Computed values

compound, space group, theory, result
Ta4C3N, Fmm2, MACE-MPA-0 (machine-learned potential), unit cell volume (Z = 4) 366.5 Å³
BiSbF, C2/m, r²SCAN+rVV10, unit cell volume 3803 Å³; number of atoms in the cell 156
Y2Mn3Ru, P6_3/mmc, DFT-r2SCAN, unit cell volume 225.7 Å³; number of atoms in the cell 12
Mo2ReAlB2, I-4m2, DFT-r2SCAN, unit cell volume 278.4 Å³; number of atoms in the cell 24